First-principles data

We ran DFT (r2SCAN) on Al2SiCN2 [Cmc21] and found that its volume is 10 Å³ per atom. We ran r²SCAN+rVV10 on Li₂KF₃ [P-62m] and found that its magnetic moment is 0.0 μB per atom.